{"formula": "hexagonal yttrium oxysulphide", "case": "(0001) slab, O termination above Y, from the bulk band edges", "xc": "r2SCAN", "surface electron affinity χ [eV]": 2.12}
{"formula": "SrNiTi(PO4)3", "sg": "R3, No. 146", "xc": "r²SCAN+U", "mean atoms-in-molecules (AIM) basin volume for Sr [Å³]": 18.4, "mean atoms-in-molecules (AIM) basin volume for Ni [Å³]": 7.8, "mean atoms-in-molecules (AIM) basin volume for Ti [Å³]": 6.8, "mean atoms-in-molecules (AIM) basin volume for P [Å³]": 2.8, "mean atoms-in-molecules (AIM) basin volume for O [Å³]": 15.2}